Simulation summary

With HSE, we obtain for Bi3SbS6 (P21/m) a conventional cell volume (Z = 2) of 520.0 Å³. Calculations on In6AlAs7 (Cm) with r2SCAN+rVV10 yield a conventional cell volume (Z = 2) of 763.0 Å³. Calculations on Sc2FeIr5B2 (P4/mbm) with r²SCAN yield a conventional cell volume (20 atoms) of 265.6 Å³. Calculations on L12 PdAu3 with GGA-PBEsol yield a conventional cell volume of 65.35 Å³ and a number of atoms in the cell of 4. Calculations on Sn6Ge5Si5 (P3m1) with r²SCAN yield a conventional cell volume of 419.6 Å³ and a number of formula units Z of 1. With r²SCAN, we obtain for Hf5As2N4 (R-3m) a conventional cell volume (hexagonal axes) of 494.0 Å³ and a number of formula units Z of 3. Calculations on Cr2Fe4AlGa (P-4m2) with MACE-MPA-0 (machine-learned potential) yield a conventional cell volume of 99.61 Å³ and a number of atoms in the cell of 8. With r²SCAN, we obtain for Ag3AuSn (Cm) a conventional cell volume of 185.7 Å³, a number of formula units Z of 2 and a volume per atom of 18.57 Å³. Calculations on Ge2Si3 (C2/m) with Tersoff (force field) yield a conventional cell volume (20 atoms) of 420.4 Å³ and a volume per atom of 21.02 Å³. With DFT-LDA, we obtain for Y3Si2C2 (I4/mmm) a conventional cell volume of 237.5 Å³ and a number of atoms in the cell of 14. With r2SCAN+U, we obtain for Ba2TiSiO6 (P21/m) a conventional cell volume of 340.2 Å³, a number of formula units Z of 2 and a volume per atom of 17.01 Å³. Calculations on CaCdCu4O6 (Pmm2) with HSE12s yield a conventional cell volume of 143.5 Å³ and a number of atoms in the cell of 12. With r2SCAN+U, we obtain for CrP2O6 (C2/c) a conventional cell volume (36 atoms) of 430.2 Å³ and a volume per atom of 11.95 Å³. Calculations on Ir4GeSi (P4mm) with HSE yield a conventional cell volume of 87.35 Å³ and a number of formula units Z of 1. Calculations on cubic VFeSb with r²SCAN yield a conventional cell volume (12 atoms) of 190.4 Å³ and a volume per atom of 15.87 Å³. Calculations on Cd3Sn2Se2Te3 (C2/m) with GGA-PBEsol yield a conventional cell volume of 533.5 Å³, a number of formula units Z of 2 and a volume per atom of 26.67 Å³. Calculations on TaCoCuAl (F-43m) with MACE-MPA-0 (machine-learned potential) yield a conventional cell volume (16 atoms) of 215.6 Å³ and a volume per atom of 13.48 Å³. With PET-OMat-S (machine-learned potential), we obtain for Fe4CoNi3Al8 (Pm-3m) a conventional cell volume of 187.9 Å³ and a number of formula units Z of 1. With TM, we obtain for monteponite (CdO) a conventional cell volume (Z = 4) of 105.4 Å³. Calculations on LiDy4FeCd2 (R-3m) with SevenNet-l3i5 (machine-learned potential) yield a conventional cell volume (hexagonal axes, 24 atoms) of 593.5 Å³ and a volume per atom of 24.73 Å³. With MACE-MPA-0 (machine-learned potential), we obtain for HfZrO4 (I-4m2) a conventional cell volume of 175.6 Å³, a number of atoms in the cell of 12 and a volume per atom of 14.63 Å³. Calculations on Fe2Al (I4/mcm) with SevenNet-l3i5 (machine-learned potential) yield a conventional cell volume of 158.5 Å³ and a number of atoms in the cell of 12. With GGA-PBEsol, we obtain for Au2O3 (Fdd2) a conventional cell volume of 536.2 Å³, a number of atoms in the cell of 40 and a volume per atom of 13.41 Å³. Calculations on TiGeO4 (P3121) with HSE yield a conventional cell volume (Z = 3) of 308.9 Å³.